Computed values

Calculations on Ag2CuAsSe4 (space group I-4) with DFT (r2SCAN) yield a magnetization M of 0.0 μB/atom.
With DFT (r2SCAN), we obtain for the silver copper ruthenium fluoride AgCu2RuF8 (space group P-1) a magnetization M of 0.2 μB/atom.